Crystal	Space group	Theory	Net magnetic moment [μB per atom]
rhombohedral magnesium cobalt titanium oxide MgCo₂TiO₆	R3	r²SCAN+U	0.00
hexagonal zirconium cobalt phosphide Zr₂Co₁₂P₇	P-6	r²SCAN	0.35
orthorhombic beryllium tin phosphide BeSnP₂	Pna2₁	r²SCAN	0.00
orthorhombic Ti₅W₃In₂ intermetallic	Cmmm	r²SCAN	0.00
tetragonal Pt₃CuZn₄ intermetallic	I4/mmm	r²SCAN	0.00
tetragonal manganese gallium silicide Mn₂GaSi	I4mm	r²SCAN	0.12
monoclinic barium uranium plutonium sulfide Ba₂UPuS₆	P2₁/c	r²SCAN+rVV10	0.60
cubic rubidium indium plutonium oxide Rb₂InPuO₆	Fm-3m	r²SCAN	0.00